crystal, space group, functional, Fermi-level density of states g(E_F) in the presence of SOC [per eV per atom]
Sb₄Se₃, "R3̄m, rhombohedral", r2SCAN+rVV10, 0.07
BiAuMg, "F4̄3m, cubic", r2SCAN+rVV10, 0.14
LaPdPt, Cmcm, r²SCAN, 0.31
PuB₂H₈, "R3̄m, rhombohedral", r²SCAN, 0.12